## BaCu2SnS4 in P3121, electrons
r2SCAN + SOC results
remark: The undoped crystal's own electrons and holes change the coefficient by 10 μV/K or more up to 10¹⁸ per cm³ at 900 K, and the second set's often at heavier doping and lower temperature too. Those values hang on the gap, and on giving electrons and holes the same relaxation time. r2SCAN usually makes a gap too narrow. HSE06 gives these bands a gap of 1.60 eV
Seebeck coefficient at 300 K and a carrier concentration of 1e+18 cm⁻³: -268 μV K⁻¹
Seebeck coefficient at 300 K and a carrier concentration of 1e+19 cm⁻³: -106 μV K⁻¹
Seebeck coefficient at 300 K and a carrier concentration of 1e+20 cm⁻³: -30 μV K⁻¹

## trigonal Nd2O2Se in P-3m1, No. 164, electron transport
r2SCAN + SOC results
Seebeck coefficient at 300 K and a carrier concentration of 1e+18 cm⁻³: -492 μV K⁻¹
Seebeck coefficient at 300 K and a carrier concentration of 1e+19 cm⁻³: -296 μV K⁻¹
Seebeck coefficient at 300 K and a carrier concentration of 1e+20 cm⁻³: -123 μV K⁻¹
Seebeck coefficient at 300 K and a carrier concentration of 1e+21 cm⁻³: -31 μV K⁻¹

## InVO4-III, electron transport
r2SCAN + SOC results
Seebeck coefficient at 300 K and a carrier concentration of 1e+18 cm⁻³: -670 μV K⁻¹
Seebeck coefficient at 300 K and a carrier concentration of 1e+19 cm⁻³: -472 μV K⁻¹
Seebeck coefficient at 300 K and a carrier concentration of 1e+20 cm⁻³: -276 μV K⁻¹
Seebeck coefficient at 300 K and a carrier concentration of 1e+21 cm⁻³: -105 μV K⁻¹

## rhombohedral ZrP2Se6 in R3, No. 146, electron transport
r2SCAN + SOC results
Seebeck coefficient at 300 K and a carrier concentration of 1e+18 cm⁻³: -659 μV K⁻¹
Seebeck coefficient at 300 K and a carrier concentration of 1e+19 cm⁻³: -462 μV K⁻¹
Seebeck coefficient at 300 K and a carrier concentration of 1e+20 cm⁻³: -269 μV K⁻¹
Seebeck coefficient at 300 K and a carrier concentration of 1e+21 cm⁻³: -101 μV K⁻¹

## rhombohedral Ge2TeSe in R3m, No. 160, p-type carriers
r2SCAN + SOC results
remark: The undoped crystal's own electrons and holes change the coefficient by 10 μV/K or more up to 10¹⁸ per cm³ at 300 K, up to 10¹⁹ at 600 K and up to 10²⁰ at 900 K, and the second set's often at heavier doping and lower temperature too. Those values, of which some even have their sign reversed, hang on the gap, and on giving electrons and holes the same relaxation time. r2SCAN usually makes a gap too narrow. HSE06 gives these bands a gap of 0.30 eV
Seebeck coefficient at 300 K and a carrier concentration of 1e+18 cm⁻³: 109 μV K⁻¹
Seebeck coefficient at 300 K and a carrier concentration of 1e+19 cm⁻³: 235 μV K⁻¹
Seebeck coefficient at 300 K and a carrier concentration of 1e+20 cm⁻³: 70 μV K⁻¹
Seebeck coefficient at 300 K and a carrier concentration of 1e+21 cm⁻³: 24 μV K⁻¹

## monoclinic Zn2Si2As3P in C2, No. 5, electron transport
HSE06 + SOC results
Seebeck coefficient at 300 K and a carrier concentration of 1e+18 cm⁻³: -467 μV K⁻¹
Seebeck coefficient at 300 K and a carrier concentration of 1e+19 cm⁻³: -277 μV K⁻¹
Seebeck coefficient at 300 K and a carrier concentration of 1e+20 cm⁻³: -119 μV K⁻¹
Seebeck coefficient at 300 K and a carrier concentration of 1e+21 cm⁻³: -36 μV K⁻¹

## Wadsley–Roth Nb9VO25, p-type carriers
r2SCAN + SOC results
remark: The holes are so heavy that they may hop rather than move in bands, which the calculation assumes
Seebeck coefficient at 300 K and a carrier concentration of 1e+18 cm⁻³: 667 μV K⁻¹
Seebeck coefficient at 300 K and a carrier concentration of 1e+19 cm⁻³: 469 μV K⁻¹
Seebeck coefficient at 300 K and a carrier concentration of 1e+20 cm⁻³: 273 μV K⁻¹
Seebeck coefficient at 300 K and a carrier concentration of 1e+21 cm⁻³: 97 μV K⁻¹

## rhombohedral GeAs2Te4 in R-3m, No. 166, p-type carriers
HSE06 + SOC results
Seebeck coefficient at 300 K and a carrier concentration of 1e+18 cm⁻³: 407 μV K⁻¹
Seebeck coefficient at 300 K and a carrier concentration of 1e+19 cm⁻³: 223 μV K⁻¹
Seebeck coefficient at 300 K and a carrier concentration of 1e+21 cm⁻³: 41 μV K⁻¹

## Sc2(SeO3)3 in P63/m, electrons
r2SCAN + SOC results
Seebeck coefficient at 300 K and a carrier concentration of 1e+18 cm⁻³: -537 μV K⁻¹
Seebeck coefficient at 300 K and a carrier concentration of 1e+19 cm⁻³: -341 μV K⁻¹
Seebeck coefficient at 300 K and a carrier concentration of 1e+20 cm⁻³: -159 μV K⁻¹
Seebeck coefficient at 300 K and a carrier concentration of 1e+21 cm⁻³: -40 μV K⁻¹

## C14H10CdN6S2 in P-1, holes
r2SCAN + SOC results
Seebeck coefficient at 300 K and a carrier concentration of 1e+18 cm⁻³: 580 μV K⁻¹
Seebeck coefficient at 300 K and a carrier concentration of 1e+19 cm⁻³: 383 μV K⁻¹
Seebeck coefficient at 300 K and a carrier concentration of 1e+20 cm⁻³: 198 μV K⁻¹
Seebeck coefficient at 300 K and a carrier concentration of 1e+21 cm⁻³: 62 μV K⁻¹

## rhombohedral BaZnCr2O8 in R-3, No. 148, p-type carriers
HSE06 + SOC results
Seebeck coefficient at 300 K and a carrier concentration of 1e+18 cm⁻³: 782 μV K⁻¹
Seebeck coefficient at 300 K and a carrier concentration of 1e+19 cm⁻³: 584 μV K⁻¹
Seebeck coefficient at 300 K and a carrier concentration of 1e+20 cm⁻³: 386 μV K⁻¹
Seebeck coefficient at 300 K and a carrier concentration of 1e+21 cm⁻³: 187 μV K⁻¹

## monoclinic CdC5ONH5Cl2 in C2/c, No. 15, electron transport
HSE06 + SOC results
Seebeck coefficient at 300 K and a carrier concentration of 1e+18 cm⁻³: -688 μV K⁻¹
Seebeck coefficient at 300 K and a carrier concentration of 1e+19 cm⁻³: -490 μV K⁻¹
Seebeck coefficient at 300 K and a carrier concentration of 1e+20 cm⁻³: -291 μV K⁻¹
Seebeck coefficient at 300 K and a carrier concentration of 1e+21 cm⁻³: -99 μV K⁻¹